compound & symmetry & system & method & result \\
\hline
CsBa₂Ta₃O₁₀ & P4/mmm, #123 & F_O, Wyckoff site 2h, x = 0.5, y = 0.5, z = 0.1 & HSE06 & (+/0) donor level above the valence band 3.38 eV; (+/0) donor level below the conduction band 0.00 eV \\
AgZn₈Ga₅ & I4̄, #82 & - & r2SCAN & interband ε2 at 0.5 eV 141; interband ε2 at 0.75 eV 103; interband ε2 at 1 eV 90; interband ε2 at 1.25 eV 74; interband ε2 at 1.5 eV 65; interband ε2 at 2 eV 34 \\
Li4UO5 & I4/m & - & r2SCAN & high-frequency edge of the phonon DOS 768 cm-1; maximum ωLO(Γ) 768 cm-1; average phonon wavenumber 336 cm-1; equivalent Debye temperature for the first phonon frequency moment 645 K; largest phonon band gap 0 cm-1; energy of zero-point lattice vibrations 62.6 meV per atom \\
Li₄GaF₇ & F4̄3m, #216 & - & r2SCAN & m*_DOS (electrons) 0.67 m_e; effective conduction band density of states (300 K) 1.4e+19 cm⁻³; CB1–CB2 separation 3.46 eV; hole effective mass 9.7 m_e; hole density-of-states effective mass 22 m_e; valence band effective density of states Nv at 300 K 2.6e+21 cm⁻³ \\
Pb2IrO3 & Immm & - & r2SCAN & lowest zone-center optical phonon frequency (negative if imaginary) -128.5 cm-1 \\
V₂Ni₈Ge & C2/m, #12 & - & r2SCAN & ε′(633 nm) -2.2; Im(ε) at 633 nm 34 \\
HfPd2Zn3 & P6/mmm & - & r2SCAN & Zn–Zn nearest-neighbor distance 2.51 angstrom; nearest-neighbour bond length d(Pd–Zn) 2.60 angstrom; nearest-neighbour bond length d(Hf–Pd) 2.89 angstrom \\
Nb3Ru & Fm-3m & - & HSE06 & V/N 16.4 Å^3/atom \\